Simulation summary

Within r2SCAN+rVV10, AlNS₂Cl₄ [Pnma] is found to have an electrons per atom (filled shells, Cl 3p) of 5.5 and a band centre from the valence band top (filled shells, Cl 3p) of -1.41 eV.
AlCdCsP₂ [C2/m] was studied in r2SCAN meta-GGA, where its formation energy equals -0.50 eV per atom.
Ba₄GeBi₄ [P4₂/nmc] was studied in r2SCAN+rVV10, where its states at the Fermi level equals 0.13 per eV per atom.
Within r2SCAN+rVV10, Rb2IBr8 [P-1] is found to have an energy above hull of 78 meV/atom, a cohesive energy of 2.07 eV/atom, a density of 3.97 g/cm³ and a formation energy with spin-orbit coupling of -0.716 eV/atom.
Within r2SCANh, YAsO4 [I41/a] (on the lattice of ScAsO4) is found to have a calculated band gap of 6.76 eV.
hexagonal BaTiO3 [P63/mmc] was studied in r2SCAN meta-GGA (remark: with most of the surface rearranged), where its elongation of the equilibrium shape equals 1, its flatness of the equilibrium shape equals 1.06, its mean surface energy of the equilibrium shape equals 1.06 J/m² and its formation energy of a 5 nm particle equals -3.282 eV per atom.
Pb₂K₂Te₂S [C2/m] was studied in r2SCAN+rVV10 shifted to the HSE06 gap, where its calculated onset above band gap equals 0.38 eV, its onset of direct absorption at 10 per μm equals 2.07 eV, its direct absorption at 589 nm equals 16 per μm and its efficiency of an ideal solar cell 0.5 μm thick by direct absorption equals 21.6 %.
Within r2SCAN+U, CuNa₂P₂O₇ [P2₁/c] is found to have a magnetisation of 0.077 T.
Within MACE-MPA-0 (machine-learned potential), SnNiCo₂ [P4/mmm] (remark: doubtful: it relaxed to a cell whose proportions differ from the given one's by over 8%) is found to have a bulk modulus of 175 GPa.
Within r2SCAN+rVV10, amorphous 78.8SiO₂-7.9Al₂O₃-7.9Y₂O₃-5.5B₂O₃ (mol%) (remark: a learned potential made the glass) is found to have a density of 2.698 g/cm³, a Young's modulus of 65.092 GPa, a mean coordination of the cations of 4.194, a mean bond length of 1.760 Å and a formation energy of -3.070 eV/atom.
A Te monovacancy (V_Te) in GaBiTeO₆ [P312] (in the growth environment that most promotes this defect) was studied in r2SCAN with HSE06 band edges, where its formation energy with Fermi level in mid gap equals 5.46 eV.
Hf5ZrO6 [P-6] (+4.5% shear strain between [1-100] and [0001]) was studied in HISS, where its energy relative to the unstrained cell equals 12.42 meV/atom and its shear stress equals 7.115 GPa.
Within r2SCAN+rVV10, SiC₂N₆H₁₂F₆ [C2/m] is found to have a mean Bader basin volume (Si) of 2.3 Å³, a mean Bader basin volume (C) of 4.2 Å³, a mean Bader basin volume (N) of 16.1 Å³, a mean Bader basin volume (H) of 2.6 Å³ and a mean Bader basin volume (F) of 14.3 Å³.
Within r2SCAN meta-GGA, Co4CuGa5 [P4/mmm] is found to have a shear modulus of 74.9 GPa, a Young's modulus of 196 GPa, a Poisson ratio of 0.31, a density of 9.00 g/cm³, a hydrostatic bulk modulus of 169 GPa and a universal anisotropy index of 0.87.
Within r2SCAN with HSE06 band edges, a Rh atom occupying a C lattice site (Rh_C) in 4H-SiC [P6₃mc] (2a site at x = 0, y = 0, z = 0.19, growth conditions giving the lowest defect formation energy) is found to have a formation energy with Fermi level in mid gap of 4.72 eV.
SrO₂ [C2/c] was studied in r2SCAN meta-GGA, where its formation energy equals -2.09 eV per atom. In experiments on SrO2 (I4/mmm), the formation enthalpy is -156.4 kcal/mol (single crystal, 298 K).
Within r2SCAN+rVV10, a random solid solution of Pb₀.₆₃₃Rh₀.₃₆₇Se [Fm3̄m] (remark: The cell didn't keep the structure that is given, since its atoms moved up to 1.2 Å from their sites and it was strained by 4%, so its values are those of a distorted form) is found to have a mean lengths of the given structures bonds (Pb–Se) of 3.16 Å and a mean lengths of the given structures bonds (Rh–Se) of 2.68 Å.
Within r2SCAN+rVV10, GeF₂ [Pnma] is found to have a mean Bader basin volume (Ge) of 17.4 Å³ and a mean Bader basin volume (F) of 14.4 Å³.
Within r2SCAN meta-GGA, SnBiAcO₆ [P3̄1c] is found to have a gap slope with pressure of 33.2 meV/GPa, a calculated gap slope with log volume of -3.89 eV, a calculated least direct gap slope with log volume of -3.44 eV and a hydrostatic bulk modulus of 117 GPa.
C₁₀H₁₆Cl₂Si₂ [P2₁/c] was studied in r2SCAN + spin-orbit coupling, where its valence spin splitting equals 0.00 meV, its valence spin splitting coefficient α equals 0.00 eV Å, its conduction spin splitting equals 0.00 meV and its conduction spin splitting coefficient α equals 0.00 eV Å.
B₅N₄P [I4̄] (under uniaxial strain of +1.6% in the [001] direction) was studied in r2SCAN meta-GGA, where its lowest optical phonon at the zone centre (negative if imaginary) equals 511.1 cm⁻¹, its mean lattice thermal conductivity at 300 K equals 161.4 W/(m K), its lattice thermal conductivity across the c axis at 300 K equals 159.1 W/(m K), its lattice thermal conductivity along the c axis at 300 K equals 165.9 W/(m K) and its mean lattice thermal conductivity at 300 K with a single isotope of each element equals 186.0 W/(m K).
Fe₄La₂Ra₂O₁₁ [Cmmm] was studied in r2SCAN+U, where its magnetic moment equals 0.00 μB per atom.
hexagonal ZnIn2S4 [P-3m1] (at 300 K) was studied in r2SCAN+rVV10, where its lattice thermal conductivity equals 4.0 W/(m K), its isotopically pure lattice thermal conductivity equals 4.1 W/(m K), its lattice thermal conductivity in 100 nm grains equals 2.8 W/(m K), its lattice thermal diffusivity equals 2.4 mm²/s, its isochoric heat capacity equals 1.64 MJ/(m³ K) and its heat capacity weighted anharmonic linewidth percent of frequency equals 6.5.
AlCdSbTe [R3m] was studied in r2SCAN meta-GGA, where its density equals 5.03 g/cm³, its energy above competing phases equals 18 meV/atom and its cohesive energy equals 2.77 eV/atom.